Simulation summary

Zr2Co2Al (space group Cmmm) / DFT-r2SCAN / energy above hull: 124 meV/atom / cohesive energy: 5.21 eV/atom / states at Fermi level: 0.49 per eV per atom / unenhanced Sommerfeld coefficient: 5.75 mJ/(mol K²) / density: 6.55 g/cm³
S3Sc2 (space group C2/c, monoclinic) / DFT-r2SCAN / vibrational entropy (50 K): 7.0 J/(mol K) / vibrational entropy (100 K): 32.5 J/(mol K) / vibrational entropy (200 K): 88.5 J/(mol K) / vibrational entropy (298 K): 131.0 J/(mol K) / vibrational entropy (600 K): 213.0 J/(mol K) / vibrational entropy (1000 K): 276.0 J/(mol K) [expt.: S3Sc2 (Fddd): standard entropy = 29.5 cal/(mol K) (298 K)]
Mn7Pt (space group P-6m2, hexagonal), constrained to the PtNi7 lattice / PBEsol+DMFT / electronic heat capacity coefficient γ: 39.672 mJ/(mol K²)
Cr3FeNiSiC (space group F-43m), double counting: fixed, bands: r2scan, kelvin: 600 / r2SCAN+DMFT at 600 K with a fixed double counting / magnetic ions' share of the states at the poorer edge of the gap by DMFT, taken as 0 if there is no gap or a wide band sets it: 0.00 % / electronic heat capacity coefficient by DMFT: 42 mJ/(mol K²)
ordered BeTe0.5Se0.5 (space group I-42d, tetragonal) / r2SCAN, harmonic, at constant volume / harmonic heat capacity at 298 K by r2SCAN: 40.6 J/(mol K)
BrClHSc (space group P63mc, hexagonal) / r2SCAN+rVV10 / isochoric heat capacity (50 K): 16.4 J/(mol K) / isochoric heat capacity (100 K): 43.2 J/(mol K) / isochoric heat capacity (200 K): 64.4 J/(mol K) / isochoric heat capacity (298 K): 72.8 J/(mol K) / isochoric heat capacity (600 K): 87.6 J/(mol K) / isochoric heat capacity (1000 K): 94.4 J/(mol K)
Rh (space group Fm-3m, cubic) / PBEsol+DMFT / electronic heat capacity coefficient γ: 3.694 mJ/(mol K²) [expt.: Sommerfeld coefficient = 4.9 mJ/(mol K²) (from 1.2 to 2.0 K data)]
SrTe6Y5 (space group C2/m, monoclinic) / r2SCAN+rVV10 / energy above hull: 47 meV/atom / cohesive energy: 4.83 eV/atom / states at Fermi level: 0.47 per eV per atom / unenhanced Sommerfeld coefficient: 13.2 mJ/(mol K²) / density: 6.00 g/cm³ / formation energy with spin-orbit coupling: -1.598 eV/atom
SeV (space group P63/mmc, hexagonal) / r2SCAN, quasi-harmonic to first order, at constant pressure, with the electrons' part, if any / heat capacity at constant pressure at 300 K by r2SCAN: 47.4 J/(mol K)
Cu6Ga2Ta3Ti (space group Cm, monoclinic) / PBEsol+DMFT / electronic heat capacity coefficient γ: 32.76 mJ/(mol K²)
Pd3Se (space group Cmcm, orthorhombic) / DFT-r2SCAN / energy above hull: 71 meV/atom / cohesive energy: 3.85 eV/atom / states at Fermi level: 0.47 per eV per atom / unenhanced Sommerfeld coefficient: 4.48 mJ/(mol K²) / density: 10.34 g/cm³
amorphous Sb28Ge13Ga6Te53 / r2SCAN+rVV10 (remark: a learned potential made the glass) / vibrational entropy at 300 K: 5.80 k_B per atom / zero-point energy: 18.6 meV/atom
CoLaZr (space group P4/nmm, tetragonal) / DFT-r2SCAN / energy above hull: 88 meV/atom / cohesive energy: 4.91 eV/atom / states at Fermi level: 0.91 per eV per atom / unenhanced Sommerfeld coefficient: 6.42 mJ/(mol K²) / density: 7.20 g/cm³
CdCsDySe3 (space group Cmcm, orthorhombic) / r2SCAN+rVV10 / isochoric heat capacity (50 K): 75.0 J/(mol K) / isochoric heat capacity (100 K): 118.8 J/(mol K) / isochoric heat capacity (200 K): 140.4 J/(mol K) / isochoric heat capacity (298 K): 145.2 J/(mol K) / isochoric heat capacity (600 K): 148.8 J/(mol K) / isochoric heat capacity (1000 K): 149.4 J/(mol K)
A15 Cr3Rh / PBEsol+DMFT / electronic heat capacity coefficient γ: 23.504 mJ/(mol K²) [expt.: Sommerfeld coefficient = 34.6 mJ/(mol K²) (β A15)]
Ni2Pd3 (space group I4/mmm, tetragonal) / r2SCAN+DMFT at 600 K with a fixed double counting / magnetic ions' share of the states at the poorer edge of the gap by DMFT, taken as 0 if there is no gap or a wide band sets it: 0.00 % / electronic heat capacity coefficient by DMFT: 59.0 mJ/(mol K²)
NiS4V2 (space group C2/m, monoclinic), constrained to the NiAl2S4 lattice / PBEsol+DMFT / electronic heat capacity coefficient γ: 33.642 mJ/(mol K²)
Nb14MoSn (space group P4/mmm) / DFT-r2SCAN / energy above hull: 34 meV/atom / cohesive energy: 6.23 eV/atom / states at Fermi level: 1.12 per eV per atom / unenhanced Sommerfeld coefficient: 42.4 mJ/(mol K²) / density: 8.70 g/cm³ / formation energy with spin-orbit coupling: -0.043 eV/atom
CaCo4LaP4 (space group P4/mmm, tetragonal), (101) surface plane, film 3.5 angstroms in thickness / PBEsol+DMFT / electronic heat capacity coefficient γ: 82.66 mJ/(mol K²)
In2SnTi5 (space group I4/mmm, tetragonal) / DFT-r2SCAN / energy above hull: 8 meV/atom / cohesive energy: 4.23 eV/atom / states at Fermi level: 0.60 per eV per atom / unenhanced Sommerfeld coefficient: 11.36 mJ/(mol K²) / density: 6.55 g/cm³ / formation energy with spin-orbit coupling: -0.298 eV/atom
calcite-type AlBO3 / r2SCAN, harmonic, at constant volume / harmonic heat capacity at 298 K by r2SCAN: 69.0 J/(mol K)
CuO3Ru (space group R-3, rhombohedral), constrained to the FeCuO3 lattice / PBEsol+DMFT / electronic heat capacity coefficient γ: 13.600 mJ/(mol K²)
Sc2Si (space group P-62m, hexagonal) / DFT-r2SCAN / energy above hull: 34 meV/atom / cohesive energy: 4.93 eV/atom / states at Fermi level: 0.50 per eV per atom / unenhanced Sommerfeld coefficient: 3.51 mJ/(mol K²) / density: 3.21 g/cm³
CsCuF5 (space group C2/m), on the lattice of CsAgF5 / PBEsol+DMFT / electronic heat capacity coefficient γ: 3.185 mJ/(mol K²)